Task: estimate the r2SCAN result for Al₆CuFe₅ (Cmmm).
Answer: energy of formation -0.23 eV/atom

Q: What does r2SCAN give for PbSnO4 (I-4m2)?
A: The energy of formation is -1.32 eV/atom.

Task: estimate the SevenNet-l3i5 (machine-learned potential) result for AuAgSr₂O₄ (C2/m).
Answer: energy of formation -1.53 eV/atom

Q: What does r2SCAN give for LuAgRb₂F₆ (I4/m)?
A: The energy of formation is -3.18 eV/atom.

Task: estimate the PBEsol result for Sc5In3 (P63/mcm).
Answer: energy of formation -0.40 eV/atom

Q: What does r2SCAN give for Sn₆V₆La (P6/mmm)?
A: The energy of formation is -0.27 eV/atom.

Q: What does r2SCAN+rVV10 give for DyCsGeBr₆ (P312)?
A: The energy of formation is -1.59 eV/atom.

Q: What does BEEF-vdW, with its ensemble's spread give for celestine (SrSO₄)?
A: The energy of formation is -2.23 eV/atom.
Experiment gives it a formation enthalpy of -345.3 kcal/mol (celestite, 298 K).

Q: What does r2SCAN give for AlIr2O6 (Pbcn)?
A: The energy of formation is -1.46 eV/atom.

Q: What does rVV10 give for Ge3S3SeTe2 (P31m)?
A: The energy of formation is -0.08 eV/atom.

Task: estimate the PBEsol result for Pt₅Fe (Cmmm).
Answer: energy of formation -0.14 eV/atom

Q: What does r2SCAN give for Pd₃V₂ (I4/mmm)?
A: The energy of formation is -0.23 eV/atom.

Q: What does PBEsol give for CoCa₃O (Pm3̄m)?
A: The energy of formation is -0.89 eV/atom.

Q: What does optB86b-vdW give for SnPb₂SSe₂ (P3̄m1)?
A: The energy of formation is -0.59 eV/atom.

Task: estimate the MS2 result for SrCaAg2P2 (P-3m1) (remark: doubtful: it includes the strain energy of another functional's geometry).
Answer: energy of formation -0.74 eV/atom

Task: estimate the r2SCAN result for Ta4Ru5Ge (P4/mmm).
Answer: energy of formation -0.34 eV/atom

Q: What does r2SCAN give for Au₁₃Ag₃ (Amm2)?
A: The energy of formation is -0.04 eV/atom.

Task: estimate the AM05 result for GaMn₂Re (Fm3̄m).
Answer: energy of formation -0.09 eV/atom

Q: What does r2SCAN+rVV10 give for ScAg₂KCl₆ (R3)?
A: The energy of formation is -1.72 eV/atom.

Q: What does r2SCAN+rVV10 give for C₁₂H₃₂Se₂Si₄ (P1̄)?
A: The energy of formation is -0.16 eV/atom.

Q: What does LAK give for ZrIrSn (P-62c)?
A: The energy of formation is -0.78 eV/atom.

Task: estimate the r2SCAN result for BiAuCa₂ (P2₁/m).
Answer: energy of formation -0.97 eV/atom

Q: What does r2SCAN+U give for MoBaO₄ (Pna2₁)?
A: The energy of formation is -2.63 eV/atom.
In the lab, MoBaO4 (I41/a) shows a formation enthalpy of -373.8 kcal/mol, or -2.702 eV/atom (298 K).

Q: What does rVV10 give for rock-salt YbS (Fm-3m)?
A: The energy of formation is -2.19 eV/atom.
Experimentally, it has a formation enthalpy of -97.9 kcal/mol (298 K).